Compound; Space group; Functional; Remark; Result
SrMoO4; No. 166; PBEsol+U; -; "unit cell volume (hexagonal axes) 214.5 Å³; number of atoms in the cell 18; volume per atom 11.91 Å³"
BaZrS3; No. 194; MACE-MPA-0 (machine-learned potential); -; "unit-cell volume (10 atoms) 265.5 Å³; volume per atom 26.55 Å³"
NaTmTl4Pb2; No. 139; r2SCAN meta-GGA; -; "conventional cell volume 439.5 Å³; number of atoms in the cell 16"
RbCu3Te2; No. 12; r2SCAN+rVV10; -; "unit-cell volume (Z = 4) 569.5 Å³; volume per atom 23.73 Å³"
C4H6O2; No. 14; HSE06+D3; -; "cell volume V (Z = 4) 438.3 Å³; volume per atom 9.130 Å³"
Ag7In; No. 69; DFT (PBEsol); -; cell volume (32 atoms) 549.9 Å³
TiTe3O8; Ia-3; r2SCAN meta-GGA; -; "cell volume (96 atoms) 1354 Å³; volume per atom 14.10 Å³"
NaAgClBr; No. 160; DFT (PBE); -; unit cell volume (hexagonal axes, 12 atoms) 298.3 Å³
Ac3FeSb6; No. 21; r2SCAN meta-GGA; -; unit-cell volume (Z = 4) 1280 Å³
PbHfO3; No. 160; HSE06 hybrid DFT; -; "unit cell volume (hexagonal axes) 216.6 Å³; number of atoms in the cell 15"
Sn3GeTe4; No. 160; DFT (PBEsol); -; "unit-cell volume (hexagonal axes) 724.3 Å³; number of formula units Z 3"
CdAg3; No. 12; PET-OMAD-S (machine-learned potential); -; "unit cell volume 138.7 Å³; number of formula units Z 2; volume per atom 17.33 Å³"
Mg4Mo2O9; No. 15; r2SCAN+U; -; "unit cell volume (Z = 4) 638.4 Å³; volume per atom 10.64 Å³"
SrAgBi; No. 129; r2SCAN meta-GGA; -; "unit cell volume 179.6 Å³; number of formula units Z 2"
Y4Cu2AgAl; R-3m; r2SCAN meta-GGA; -; conventional cell volume (hexagonal axes, Z = 3) 537.8 Å³
Sn3PbO8; No. 6; MACE-MPA-0 (machine-learned potential); doubtful: it relaxed to a cell whose proportions differ from the given one's by over 8%; unit-cell volume (Z = 1) 157.0 Å³
CaIn2As2; No. 194; DFT (PBEsol); -; volume of the unit cell (Z = 2) 262.5 Å³
Ta2Ni2H3; No. 26; r2SCAN meta-GGA; -; "cell volume 129.5 Å³; number of formula units Z 2"
ZrPt4S7Se3; No. 156; r2SCAN+rVV10; -; "unit cell volume 301.3 Å³; number of formula units Z 1; volume per atom 20.09 Å³"
Y4Pt9Al24; P-1; r2SCAN meta-GGA; -; "volume of the conventional unit cell 626.8 Å³; number of atoms in the cell 37"
BeZnTe2; No. 8; DFT (PBEsol); -; unit cell volume (Z = 2) 199.0 Å³
Cd2SeS; No. 115; DFT (PBEsol); -; "unit cell volume 105.9 Å³; number of formula units Z 1; volume per atom 26.47 Å³"
SbP2; C2/m; r2SCAN+rVV10; -; cell volume (Z = 4) 283.3 Å³
Ti5Au; No. 65; r2SCAN meta-GGA; -; unit cell volume (Z = 2) 203.5 Å³
GaB2N3; No. 156; HSE12; -; "conventional cell volume 45.23 Å³; number of atoms in the cell 6"
BaGdZn2Ge2; No. 194; r2SCAN meta-GGA; -; "cell volume V (Z = 2) 287.8 Å³; volume per atom 23.98 Å³"
Ag5Al2O4; P-3m1; r2SCAN meta-GGA; -; "unit-cell volume (11 atoms) 139.7 Å³; volume per atom 12.70 Å³"
KRb3Li4Te4; No. 2; r2SCAN meta-GGA; -; "unit cell volume 768.1 Å³; number of formula units Z 2; volume per atom 32.00 Å³"
Y3GeC; No. 221; r2SCAN+rVV10; -; unit cell volume (Z = 1) 110.3 Å³
TiCrRu6; No. 123; DFT (PBEsol); -; cell volume (Z = 1) 107.1 Å³
Sc3Pd2Pt; P4/mmm; r2SCAN meta-GGA; -; conventional cell volume (6 atoms) 106.9 Å³
ZrMnIrSi; No. 216; r2SCAN meta-GGA; -; "volume of the unit cell (16 atoms) 229.0 Å³; volume per atom 14.31 Å³"